Computed values

Q: What does GGA-PBEsol give for Mg2Pd3Bi in #12?
A: The conventional cell volume (12 atoms) is 206.1 Å³.

Task: estimate the HSE03 result for Ti2GaAl3 in R-3m.
Answer: cell volume V (hexagonal axes, 18 atoms) 281.4 Å³

Task: estimate the GGA-PBEsol result for HfSn3Si2Ge2O16 in #25.
Answer: cell volume V (24 atoms) 249.7 Å³

Task: estimate the HSE result for HfTiFe3Sb2 in R3m.
Answer: cell volume (hexagonal axes) 316.4 Å³, number of atoms in the cell 21 and volume per atom 15.06 Å³

Q: What does PET-OMAD-S (machine-learned potential) give for zinc-blende AlP in F-43m?
A: The unit-cell volume is 163.7 Å³, the number of formula units Z is 4 and the volume per atom is 20.47 Å³.

Q: What does PET-OMat-S (machine-learned potential) give for NiLi6 in #12?
A: The conventional cell volume (Z = 2) is 220.7 Å³.

Task: estimate the GGA-PBEsol result for Al8P3As4Sb in #6.
Answer: unit cell volume 361.9 Å³ and number of atoms in the cell 16

Q: What does HSE give for Hg2OS in #122?
A: The conventional cell volume is 344.3 Å³ and the number of formula units Z is 4.

Q: What does r²SCAN give for Lu4Sc2Ru2Al in #71?
A: The unit cell volume is 808.2 Å³ and the number of atoms in the cell is 36.

Task: estimate the PET-OMAD-S (machine-learned potential) result for Ti5Nb in #8.
Answer: cell volume V (12 atoms) 201.9 Å³ and volume per atom 16.82 Å³

Q: What does PET-MAD-S 1.6 (machine-learned potential) give for Sr2Ag3In6 in P-62m?
A: The unit cell volume (11 atoms) is 289.0 Å³.

Task: estimate the r²SCAN+rVV10 result for Rb2(OH)2·H2O in #101.
Answer: cell volume 291.8 Å³ and number of formula units Z 2